Simulation summary

Crystal; Space group; System; Method; Lowest q = 0 optical phonon frequency ν_opt (minus sign if imaginary) [cm^-1]
AlBAs2; R3m; under 10 GPa pressure; r2SCAN; 50.80
ZrTi3Si4; Cm; +2% uniaxial deformation along [100], cell otherwise fixed; PBEsol; 158.2
Cu2Ag2SnSb; P4mm; -; HSE06; 56.82
Cu2InGaTe4; I-4; under biaxial strain of +2.25% in the (110) plane; r2SCAN; 56.24